DFT results

We ran r²SCAN with spin-orbit coupling in second variation on BaFeO3 (R3m) and found that its MAE per unit volume K from r2SCAN is 0.10 MJ/m³, its magnetocrystalline anisotropy energy per magnetic atom (r2SCAN) is 0.041 meV and its orbital moment m_L of the most magnetic atom calculated with r²SCAN is 0.016 μB.